First-principles data

Within r2SCAN, ScH2I (space group #54) is found to have a magnetic moment of 0.00 μB per formula unit. KCuVO4 (space group #82) was studied in r2SCAN, where its net moment per formula unit equals 0.00 μB.